{"compound": "BiTlTe2", "space_group": "R-3m, no. 166", "method": "DFT-r2SCAN", "volume of the conventional unit cell (hexagonal axes, Z = 3) [Å³]": 428.2}
{"compound": "HgCd2S3", "space_group": "Imm2, no. 44", "method": "SevenNet-0 (machine-learned potential)", "volume of the conventional unit cell [Å³]": 318.9, "number of atoms in the cell": 12}
{"compound": "TiSiO4", "space_group": "P2, no. 3", "method": "DFT-PBEsol", "volume of the conventional unit cell [Å³]": 299.9, "number of atoms in the cell": 18}
{"compound": "SrCaAu2Sn2", "space_group": "P-3m1", "method": "PET-OMat-S (machine-learned potential)", "volume of the conventional unit cell (6 atoms) [Å³]": 156.2}
{"compound": "MgPbZn2Se4", "space_group": "I-42m", "method": "DFT-PBEsol", "volume of the conventional unit cell [Å³]": 430.1, "number of atoms in the cell": 16, "volume per atom [Å³]": 26.88}
{"compound": "MgSb2", "space_group": "I4122, no. 98", "method": "r2SCANh", "volume of the conventional unit cell [Å³]": 373.8, "number of atoms in the cell": 12}
{"compound": "ordered Hf0.5Ti0.5S0.5Se1.5", "space_group": "P3m1, no. 156", "method": "rev-vdW-DF2", "volume of the conventional unit cell (12 atoms) [Å³]": 270.1, "volume per atom [Å³]": 22.51}
{"compound": "KCuP3O9", "space_group": "P1", "method": "DFT-r2SCAN", "volume of the conventional unit cell [Å³]": 206.8, "number of atoms in the cell": 14}
{"compound": "Al2CuAgS2Te2", "space_group": "C2, no. 5", "method": "PET-OMAD-S+D3(BJ) (machine-learned potential)", "volume of the conventional unit cell [Å³]": 363.0, "number of atoms in the cell": 16}
{"compound": "Pt2HfSSe5", "space_group": "Cm, no. 8", "method": "PET-OMAD-S+D3(BJ) (machine-learned potential)", "remark": "doubtful: it relaxed to a cell whose proportions differ from the given one's by over 8%", "volume of the conventional unit cell [Å³]": 354.7, "number of atoms in the cell": 18}
{"compound": "Na2C2O5", "space_group": "Imm2, no. 44", "method": "DFT-HSE06", "volume of the conventional unit cell [Å³]": 229.1, "number of atoms in the cell": 18}
{"compound": "InV2Cl6", "space_group": "P2/m", "method": "r2SCAN+rVV10", "volume of the conventional unit cell [Å³]": 460.1, "number of atoms in the cell": 18}